First-principles data

1. PtPd3Te8 in P-3m1, sulfur-for-tellurium substitution (site 4 of 4), dopant: S, 12.5%: GGA-PBEsol density of electronic states g(E) within roughly 0.4 eV on either side of the Fermi level 0.454 states/eV per atom
2. Pd3Ni3Cu2AuIn3 in P-1: GGA-PBEsol (remark: doubtful: the average over energy may be far from the value at the Fermi level itself, and can even change the other way) density of electronic states g(E) within roughly 0.4 eV on either side of the Fermi level 0.403 states/eV per atom
3. Cu3ZnAl2 in Imma: MGGAC density of electronic states g(E) within roughly 0.4 eV on either side of the Fermi level 0.162 states/eV per atom
4. Sc2Hf4AsP in C2/m, superlattice with a 2 + 2 repeat: GGA-PBEsol density of electronic states g(E) within roughly 0.4 eV on either side of the Fermi level 0.801 states/eV per atom
5. Zr3VS8 in R-3m: v2-sregTM density of electronic states g(E) within roughly 0.4 eV on either side of the Fermi level 0.288 states/eV per atom, spin polarisation near the Fermi level 81.37 %, maximum spin magnetic moment on a single atom 1.052 μ_B
6. MgZrIn6 in P4/mmm, copper-for-magnesium substitution, site fraction 1/4: vdW-DF3-opt1 density of electronic states g(E) within roughly 0.4 eV on either side of the Fermi level 0.481 states/eV per atom
7. URh2Ga2 in Fmmm: PBEsol+SOC density of electronic states g(E) within roughly 0.4 eV on either side of the Fermi level 1.364 states/eV per atom, maximum spin magnetic moment on a single atom 1.610 μ_B, maximum magnitude of the site-projected orbital moment 2.756 μ_B
8. Ca2Ir4ZnGa3 in P-4m2, neutral vacancy on the iridium sublattice (site 2 of 3), calculated in a cell of 40 atoms: HSE density of electronic states g(E) within roughly 0.4 eV on either side of the Fermi level 0.290 states/eV per atom
9. D022 VPt3 in I4/mmm: DFT-LDA density of electronic states g(E) within roughly 0.4 eV on either side of the Fermi level 0.971 states/eV per atom, spin polarisation near the Fermi level 11.99 %, maximum spin magnetic moment on a single atom 0.373 μ_B [observed: VPt3 (phase not stated): ordered moment 1 μB (for V, 1.7 K, atomically ordered)]
10. CdI2-type palladium ditelluride, iridium-for-palladium substitution, site fraction 1/9: r2SCAN+SOC density of electronic states g(E) within roughly 0.4 eV on either side of the Fermi level 0.430 states/eV per atom
11. Fe2Te in P-3m1: BEEF-vdW density of electronic states g(E) within roughly 0.4 eV on either side of the Fermi level 0.920 states/eV per atom, spin polarisation near the Fermi level -30.06 %, maximum spin magnetic moment on a single atom 2.510 μ_B
12. Nb2AlC MAX phase, yttrium-for-niobium substitution, site fraction 1/16: HSE density of electronic states g(E) within roughly 0.4 eV on either side of the Fermi level 0.284 states/eV per atom
13. CaAgCu4 in F-43m, neutral copper antisite on the silver site, calculated in a cell of 24 atoms: HSE density of electronic states g(E) within roughly 0.4 eV on either side of the Fermi level 0.323 states/eV per atom
14. SrRh2Sn2 in Cmme, indium-for-tin substitution (5-fold site), site fraction 1/12: N12 density of electronic states g(E) within roughly 0.4 eV on either side of the Fermi level 0.563 states/eV per atom
15. HfZr3Al2C2 in P3m1, nitrogen-for-carbon substitution (next to 6 Zr), site fraction 1/8: r2SCAN+SOC density of electronic states g(E) within roughly 0.4 eV on either side of the Fermi level 0.323 states/eV per atom
16. SrRuGe3 in P6_3/mmc, (11-20)-oriented surface, 9.2 Å thick: GGA-PBEsol density of electronic states g(E) within roughly 0.4 eV on either side of the Fermi level 0.581 states/eV per atom